First-principles data

hexagonal Zr(10-10) on triclinic Fe3Al2Si3(001)
functional: r2SCAN+rVV10
shortest distance across the interface: 2.43 angstrom
interface dipole barrier: -0.62 eV

Mg12Ag6Al [R-3, no. 148]
functional: r2SCAN
zz component of the Al electric-field-gradient tensor in its principal axis system: 0.62 ×10²¹ V/m²
electric field gradient asymmetry η at the aluminum nucleus: 0.00
absolute value of the nuclear quadrupole coupling constant of aluminum: 2.20 MHz
highest Al NQR frequency: 0.660 MHz

ordered Ge0.5Si0.5 [P3_112, no. 151]
functional: r2SCAN+rVV10
bulk modulus K: 78 GPa

Co2MnGa [P4/mmm, no. 123]
functional: r2SCAN
absorptive part ε2 of the interband dielectric function averaged from 800 to 2500 nm: 28